First-principles data

| Compound | Symmetry | Functional | Result |
|---|---|---|---|
| monoclinic KFeO₂ (potassium ferrite) | Cc, monoclinic | DFT-r2SCAN | volume of the conventional unit cell (48 atoms) 949.4 Å³ |
| orthorhombic NbCrB₃ (niobium chromium boride) | Cmcm, orthorhombic | DFT-r2SCAN | unit cell volume 181.8 Å³; number of atoms in the cell 20 |